Calculated properties

| compound | space group | functional | result |
|---|---|---|---|
| HfV2Pd8 | C2/m | r²SCAN | conventional cell volume (Z = 2) 333.3 Å³ |
| YbZnS2 | R-3m | GGA-PBE | unit cell volume (hexagonal axes) 233.0 Å³; number of formula units Z 3 |